Simulation summary

r²SCAN+rVV10 run on K2NaTaSe2S2 (space group Fmm2, orthorhombic) finished: net magnetic moment = 0.00 μB per formula unit
DFT (r2SCAN) run on Au8Zn2Sb (space group C2/m) finished: total spin moment = 0.00 μB/formula unit
DFT (r2SCAN) run on YMoC2 (space group Pnma, orthorhombic) finished: net magnetic moment = 0.00 μB per formula unit
DFT (PBE) run on NaPt3O4 (space group Pm-3n, cubic) finished: total spin moment = 0.00 μB/formula unit
optB86b-vdW run on rhombohedral Sb2Te3 (space group R-3m) finished: magnetic moment = 0.00 μB/formula unit
r²SCAN+rVV10 run on MgAl10N2O19 (space group C2/m, monoclinic) finished: total magnetization per formula unit = 0.00 μ_B
DFT (r2SCAN) run on Sc16CrGe15O56 (space group R-3m, rhombohedral) (remark: the magnetic order is undecided) finished: total spin moment per formula unit = 2.00 μB
DFT (r2SCAN) run on Ca2ScPt7P3 (space group I-4m2) finished: magnetic moment per formula unit = 0.00 μB